[r2SCAN] Li4NCl (R-3m): band gap pressure coefficient = -29.3 meV/GPa, computed ∂Eg/∂(ln V) = 1.23 eV, computed direct-gap volume deformation potential aV = -3.62 eV, bulk modulus (K) = 42.1 GPa
[r2SCAN] PdLa₂O₂ (I4/mmm, tetragonal): band gap pressure coefficient = 55.0 meV/GPa, computed ∂Eg/∂(ln V) = -3.53 eV, computed direct-gap volume deformation potential aV = -0.99 eV, bulk modulus (K) = 64.2 GPa